compound  space group  functional  isochoric heat capacity CV at T = 50 K [J/(mol K)]  isochoric heat capacity CV at T = 100 K [J/(mol K)]  isochoric heat capacity CV at T = 200 K [J/(mol K)]  isochoric heat capacity CV at T = 298 K [J/(mol K)]  isochoric heat capacity CV at T = 600 K [J/(mol K)]  isochoric heat capacity CV at T = 1000 K [J/(mol K)]  observed
AgBiIn4S8  R3m  r²SCAN  109  211  300  325  343  347  -
Sr2Co(SeO3)3  P-1  r²SCAN+U  72  156  246  294  346  363  -
Sr3V2O3S4  P63  r²SCAN  68  151  227  257  286  294  -
Al2Si2O5(OH)4  Cc  r²SCAN+rVV10  19  70  168  238  333  372  heat capacity = 239.79 J/(mol K) (dickite, 298.15 K)
CuMoTeO6  P21212  r²SCAN+rVV10  33.3  81.0  139.5  171.0  206.1  216.9  -
Zr6CuBi2  P-62m  r²SCAN  77.4  160.2  205.2  215.1  222.3  223.2  -
Tl2CdBr4  Pbam  r²SCAN+rVV10  116.2  154.7  169.4  172.2  174.3  174.3  -
InAlVF6  P312  r²SCAN+U  47.7  90.0  153.0  184.5  212.4  220.5  -
Cs3ZnH5  I4/mcm  r²SCAN  78.3  99.0  128.7  152.1  190.8  209.7  -
Cd2BeO3  Cmc21  r²SCAN  27.0  51.0  89.4  112.8  138.0  145.2  -
BaCu2SnS4  P3121  r²SCAN  66.4  124.0  171.2  185.6  196.0  198.4  -
Ag2MnInS4  I-4  r²SCAN  71.2  122.4  170.4  184.8  196.0  198.4  -